Within r2SCAN+rVV10, amorphous zinc silicon tungsten tin oxide (Si/(Zn+Si+W+Sn) = 0.3, W/(Zn+Si+W+Sn) = 0.2, Sn/(Zn+Si+W+Sn) = 0.15) (remark: a learned potential made the glass; this method failed its lab check; its conductivities tend to be low) is found to have a Allen-Feldman thermal conductivity at 300 K of 0.539 W/(m K) and a thermal diffusivity at 300 K of 0.258 mm²/s.